Sm3Cu4Ge4 (Immm)
functional: r2SCAN
dNN(Cu–Cu): 2.48 Å
shortest Cu–Ge bond length: 2.49 Å
shortest Sm–Ge bond length: 2.97 Å